Q: What does r²SCAN+U give for HgNiCoF6 [P-31c]?
A: The volume of the conventional unit cell (Z = 2) is 236.2 Å³ and the volume per atom is 13.12 Å³.

Task: estimate the MACE-MPA-0 (machine-learned potential) result for Sc6HfZrO2 [Cm].
Answer: volume of the conventional unit cell 381.6 Å³ and number of formula units Z 2

Task: estimate the MACE-MPA-0 (machine-learned potential) result for Ti2TaVS8 [Cmm2].
Answer: unit-cell volume 464.7 Å³ and number of atoms in the cell 24

Task: estimate the PBEsol result for Ag2In2Sb [P-3m1].
Answer: cell volume (5 atoms) 117.7 Å³ and volume per atom 23.54 Å³

Q: What does r2SCAN give for YScAl4 [F-43m]?
A: The cell volume V (Z = 4) is 458.7 Å³.

Task: estimate the PBEsol result for MgZnSSe [R3m].
Answer: unit cell volume (hexagonal axes) 539.9 Å³ and number of formula units Z 6

Q: What does r2SCAN give for NdGdS3 [Cmcm]?
A: The unit cell volume is 486.8 Å³ and the number of formula units Z is 4.

Task: estimate the r2SCAN result for Ni2PdPt8 [C2/m].
Answer: conventional cell volume 320.3 Å³ and number of formula units Z 2